Computed values

PET-OMAD-S (machine-learned potential) run on Ag2ZnY3 in P-3m1 finished: volume of the conventional unit cell (6 atoms) = 135.7 Å³